Simulation summary

Task: estimate the DFT-r2SCAN result for Ca2Hf3S8 (space group No. 12) (for T = 600 K).
Answer: κL ∥ a (within one 100 nm grain) 1.1 W/(m K), lattice thermal conductivity κL of an individual 100 nm crystallite along the b axis 1.3 W/(m K) and lattice contribution to the thermal conductivity along c within one grain of size 100 nm 1.5 W/(m K)

Q: What does DFT-r2SCAN give for RbLiU2S5 (space group No. 140) (for T = 300 K)?
A: The κL ∥ a (within one 100 nm grain) is 1.6 W/(m K), the lattice thermal conductivity κL of an individual 100 nm crystallite along the b axis is 1.6 W/(m K) and the lattice contribution to the thermal conductivity along c within one grain of size 100 nm is 0.87 W/(m K).